At the PET-OMAD-S (machine-learned potential) level, Mg2PdIn [P4/mmm] shows a unit-cell volume of 72.63 Å³ and a number of atoms in the cell of 4. At the PET-MAD-S 1.6 (machine-learned potential) level, PdIn [P3m1] shows a unit cell volume of 77.38 Å³ and a number of formula units Z of 2. According to HSE06, CdRhF6 [R-3] has a volume of the conventional unit cell (hexagonal axes, 24 atoms) of 355.6 Å³. According to MACE-MPA-0 (machine-learned potential), hcp rhenium [P6_3/mmc] has a volume of the unit cell (2 atoms) of 30.37 Å³. At the HSE06 level, Au2Al [P2_1/m] shows a unit cell volume of 102.5 Å³, a number of formula units Z of 2 and a volume per atom of 17.09 Å³. At the r2SCAN level, CaLaFeTiO6 [F-43m] shows a cell volume of 471.7 Å³ and a number of formula units Z of 4. At the PBEsol level, TaNbRu4 [P-3m1] shows a cell volume V of 180.9 Å³ and a number of formula units Z of 2. According to PET-OMAD-S (machine-learned potential), Li2InSb [P4/mmm] has a volume of the conventional unit cell (Z = 1) of 78.87 Å³. According to PBE, La2Mn2GaGe3 [I-4m2] has a conventional cell volume of 661.8 Å³, a number of atoms in the cell of 32 and a volume per atom of 20.68 Å³. At the SevenNet-0 (machine-learned potential) level, CaY2Te3 [P-3m1] shows a volume of the unit cell of 184.1 Å³, a number of formula units Z of 1 and a volume per atom of 30.69 Å³. According to r2SCAN+rVV10, BaHg2S3 [C2] has a volume of the conventional unit cell (Z = 2) of 340.1 Å³. According to PET-MAD-S 1.6 (machine-learned potential), SiSn [F-43m] has a unit cell volume of 219.2 Å³ and a number of formula units Z of 4.